First-principles data

[DFT-HSE06] triclinic Ag₂CdSiSTe₃ [P1, no. 1], P1 chemical order, 67% hetero-pairs: relative energy taking the Cm atomic ordering with 67% unlike-species pairs as zero = -8.975 meV atom⁻¹